Simulation summary

compound & symmetry & case & method & remark & result \\
\hline
CuAlS2(101)/ScAl3N4(010) [wurtzite (11-20)] & - & - & r2SCAN+rVV10 & - & work of separation W_sep 1.35 J/m^2; closest atomic contact across the interface 1.85 Å; interface dipole potential step ΔV 1.71 eV \\
PtNa2O2 & Immm, no. 71 & - & r²SCAN & - & cohesive energy with SOC 3.84 eV per atom \\
Ni2PtZn2 & C2/m & - & r²SCAN & - & electronic density of states N(E_F) with SO coupling 0.68 per eV per atom; cohesive energy with SOC 3.70 eV per atom \\
Ag2RbPSeS3 & Cm, no. 8 & - & r2SCAN shifted to the HSE06 gap & - & refractive index at 589 nm in a direction 17° from the a axis 2.37; refractive index along the b axis at 589 nm 2.52; principal index of refraction at λ = 589 nm with vibration direction 57° from c 2.54 \\
Sb2F7 & P2_1/m, no. 11 & - & r2SCAN+rVV10 and r2SCAN & - & strongest IR peak position 451 cm-1; IR intensity of the most intense mode 537 km/mol; sum of IR intensities 3122 km/mol; wavenumber of the highest-lying longitudinal polar phonon 686 cm-1 \\
GdTlS2 & R-3m, no. 166 & - & r2SCAN+rVV10 & - & bulk modulus divided by modulus of rigidity 1.78; longitudinal speed of sound 3.65 km s⁻¹; sound velocity v_T (shear mode) 2.07 km s⁻¹; mean sound velocity v_m 2.30 km s⁻¹; T_Debye 230 K; κ_L,min 0.49 W m-1 K-1 \\
VWSi2C4 & P3m1 & - & r²SCAN & - & DOS within ~0.2 eV of E_F 0.308 states/eV per atom \\
Au2PtMgO4 & P2/m, no. 10 & conduction electrons & HSE06 + SOC & - & highest power factor normalised by the relaxation time at room temperature with a Seebeck coefficient of magnitude no less than 100 microvolts per K 9.7 ×10¹⁰ W/(m K² s) \\
GaSb(110)/PbS(100) & - & - & r2SCAN+rVV10 & - & work of separation W_sep 0.48 J/m^2; closest atomic contact across the interface 2.40 Å \\
GeSbSe & Pnna, no. 52 & at 600 K & r2SCAN+rVV10 & - & phonon frequency below which 50% of the heat is carried 22 cm-1; phonon frequency below which 90% of the heat is carried 89 cm-1 \\
Sc6GeSe5 & C2/m, no. 12 & - & r²SCAN & - & scandium 3d occupation number per atom 1.9; centroid of the occupied Sc 3d PDOS (E_F = 0) -3.19 eV; germanium 4s occupation number per atom 1.4; centroid of the occupied Ge 4s PDOS (E_F = 0) -9.21 eV; germanium 4p occupation number per atom 3.4; centroid of the occupied Ge 4p PDOS (E_F = 0) -2.54 eV \\
amorphous Ge28S43Te22Se7 & - & - & r2SCAN+rVV10 & a learned potential made the glass & mass density (ρ) 3.73 g/cm^3 \\
Na3NbO4 & C2/m & - & r2SCAN + SOC & - & VB spin splitting 0.00 meV; coefficient α of the SOC-induced valence-band spin splitting 0.00 eV Å; spin splitting of the conduction band 0.00 meV; conduction-band spin-splitting coefficient α 0.00 eV Å \\
Na3TiCl7 & Cm & - & r2SCAN+rVV10 & - & formation energy relative to the convex hull 72 meV atom⁻¹; cohesive energy E_c 3.56 eV per atom; calculated density 2.32 g/cm^3 \\
AlZn2Ag4 & Cmmm, no. 65 & - & r²SCAN & - & Ag 4d partial density of states at the Fermi level per eV per Ag atom 0.055; Zn 3d partial density of states at the Fermi level per eV per Zn atom 0.008; Al 3p partial density of states at the Fermi level per eV per Al atom 0.67 \\
film of SrSi on Si(110), with interfacial Se & - & - & r²SCAN & - & interfacial energy -0.15 J/m^2 \\